gold(100)/ML tungsten diselenide contact
functional: r2SCAN+rVV10
unrelaxed work of separation: 0.718 J/m²
spacing: 2.80 Å
work function of the contact: 5.20 eV
change of vacuum level on adding the sheet: -0.813 eV

copper(100)/ML germanium selenide contact
functional: r2SCAN+rVV10
remark: the sheet didn't stay whole
unrelaxed work of separation: 1.33 J/m²
spacing: 2.33 Å
work function of the contact: 4.63 eV
change of vacuum level on adding the sheet: -0.258 eV

indium(001)/ML MoSSe (Se side down) contact
functional: r2SCAN+rVV10
unrelaxed work of separation: 0.400 J/m²
spacing: 3.267 Å
work function of the contact: 4.075 eV
change of vacuum level on adding the sheet: 0.972 eV

gold(100)/ML molybdenum diselenide contact
functional: r2SCAN+rVV10
unrelaxed work of separation: 0.788 J/m²
spacing: 2.73 Å
work function of the contact: 5.21 eV
change of vacuum level on adding the sheet: -0.644 eV

tungsten disilicide (110)/ML phosphorene contact
functional: r2SCAN+rVV10
unrelaxed work of separation: 1.864 J/m²
spacing: 2.468 Å
work function of the contact: 4.273 eV
change of vacuum level on adding the sheet: 0.275 eV

tungsten(110)/ML molybdenum diselenide contact
functional: r2SCAN+rVV10
unrelaxed work of separation: 1.446 J/m²
spacing: 2.484 Å
work function of the contact: 5.099 eV
change of vacuum level on adding the sheet: -0.565 eV

monolayer Bi2Te3 on NbSe2
functional: r2SCAN+rVV10
unrelaxed work of separation: 0.279 J/m²
spacing: 3.38 Å
work function of the contact: 5.80 eV
change of vacuum level on adding the sheet: -0.415 eV

molybdenum(111)/ML lead iodide contact
functional: r2SCAN+rVV10
unrelaxed work of separation: 0.755 J/m²
spacing: 2.01 Å
work function of the contact: 4.14 eV
change of vacuum level on adding the sheet: -0.438 eV

arsenic(0001)/ML gallium(II) sulfide contact
functional: r2SCAN+rVV10
unrelaxed work of separation: 0.206 J/m²
spacing: 3.66 Å
work function of the contact: 4.32 eV
change of vacuum level on adding the sheet: -0.0742 eV

molybdenum disilicide (110)/ML molybdenum ditelluride contact
functional: r2SCAN+rVV10
unrelaxed work of separation: 0.867 J/m²
spacing: 2.85 Å
work function of the contact: 4.18 eV

zirconium nitride (100)/ML palladium diselenide contact
functional: r2SCAN+rVV10
remark: the sheet didn't stay whole
unrelaxed work of separation: 3.11 J/m²
spacing: 2.70 Å
work function of the contact: 2.17 eV
change of vacuum level on adding the sheet: 2.74 eV

tantalum disulfide/ML zirconium disulfide contact
functional: r2SCAN+rVV10
unrelaxed work of separation: 0.260 J/m²
spacing: 3.26 Å
work function of the contact: 6.123 eV
change of vacuum level on adding the sheet: -0.041 eV

vanadium ditelluride/ML platinum ditelluride contact
functional: r2SCAN+rVV10
unrelaxed work of separation: 0.299 J/m²
spacing: 3.54 Å
work function of the contact: 4.83 eV
change of vacuum level on adding the sheet: -0.242 eV